DFT-r2SCAN predicts that Mo_i migration in rutile GeO2 in #136 (q=+5, unpaired electrons: 1) (remark: r2SCAN's barrier changed by +0.49 eV from the smaller supercell to the larger, so it may not be converged in the cell's size) has a migration barrier (along [0 1 0]) of 2.56 eV, a upper bound on the migration barrier (within the (0 0 1) plane) of 2.68 eV and a upper bound on the migration barrier (in all three dimensions) of 2.94 eV. r2SCAN with spin–orbit coupling predicts that holes in GaAl3O6 in P-1 has a highest power factor over relaxation time (300 K) of 10 ×10¹⁰ W/(m K² s), a highest power factor over relaxation time (600 K) of 22 ×10¹⁰ W/(m K² s) and a highest power factor over relaxation time (900 K) of 27 ×10¹⁰ W/(m K² s). r2SCAN+rVV10 gives CsTlGa2I8 in #147 an energy above hull of 24 meV/atom, a cohesive energy of 2.56 eV/atom, a density of 4.66 g/cm³ and a formation energy with spin-orbit coupling of -0.798 eV/atom. DFT-r2SCAN predicts that SrRhSi2 in #166 has a permittivity at 633 nm (ε1) of -1.6 and a permittivity at 633 nm (ε2) of 7.8. DFT-r2SCAN gives YPdAg(011) in #63 a work function of 3.51 eV. DFT-r2SCAN predicts that CaLu2O4 in #63 has an isochoric specific heat at 298 K of 0.316 J/(g K). DFT-r2SCAN gives AgZn3Al4 in C2/m (remark: metallic, and in good metals electrons carry most of the heat) a bulk over shear modulus of 3.45, a longitudinal sound speed of 4.79 km/s, a transverse sound speed of 2.19 km/s, a mean sound speed of 2.47 km/s, a Debye temperature of 295 K and a minimum lattice thermal conductivity of 0.82 W/(m K). rSCAN gives BaPt in P63/mmc an energy of formation of -0.82 eV per atom. DFT-r2SCAN gives LuAlO3 in #26 a lowest optical phonon at the zone centre (negative if imaginary) of 85.01 cm⁻¹, a mean lattice thermal conductivity at 300 K of 8.283 W/(m K) and a mean lattice thermal conductivity at 300 K with a single isotope of each element of 8.287 W/(m K). When LuAlO3 (perovskite, Pnma) is measured, the thermal conductivity is 11 W/(m K) (298 K, undoped, average of literature values). r2SCAN+rVV10 predicts that C17H13FO4S in #2 has an electrons per atom (filled shells, S 3p) of 2.8, a band centre from the valence band top (filled shells, S 3p) of -5.80 eV, an electrons per atom (filled shells, F 2p) of 5.2 and a band centre from the valence band top (filled shells, F 2p) of -6.96 eV. SevenNet-0 (machine-learned potential) gives YRhH6 in #166 (-2% uniaxial deformation along [0001]) a volume of 8.8 Å³ per atom. DFT-r2SCAN predicts that Pd6Zn2Si in #189 has an interband ε2 (0.5 eV) of 68, an interband ε2 (0.75 eV) of 45, an interband ε2 (1 eV) of 26, an interband ε2 (1.25 eV) of 22, an interband ε2 (1.5 eV) of 18 and an interband ε2 (2 eV) of 14. DFT-r2SCAN gives BaSm2PdO5 in #127 a field gradient Vzz (Ba) of -7.11 ×10²¹ V/m², a field gradient's asymmetry (Ba) of 0.00, a quadrupole coupling size (Ba) of 40.6 MHz and a highest NQR line (Ba) of 20.3 MHz. r2SCAN with spin-orbit coupling, self-consistent predicts that TaFe3 in #166 has a self-consistent anisotropy constant K in r2SCAN of 4.01 MJ/m³ and a self-consistent anisotropy energy per magnetic atom in r2SCAN of 0.436 meV. r2SCAN with spin–orbit coupling predicts that holes in Zn2SnSiN4 in I-4 has a Seebeck coefficient at 900 K (doping 1e+18 per cm³) of 857 μV/K, a Seebeck coefficient at 900 K (doping 1e+19 per cm³) of 659 μV/K, a Seebeck coefficient at 900 K (doping 1e+20 per cm³) of 461 μV/K and a Seebeck coefficient at 900 K (doping 1e+21 per cm³) of 266 μV/K. r2SCAN+rVV10 with HSE06 band edges predicts that Ti_i in Ba4TiSb4 in #137 has a unpaired electrons (charge +3) of 1, a unpaired electrons (charge +2) of 2 and a unpaired electrons (charge +1) of 1.